r2SCAN+U predicts that Li6CoFe(CO3)2(PO4)2 in Pm has a magnetic moment per atom of 0.00 μ_B/atom.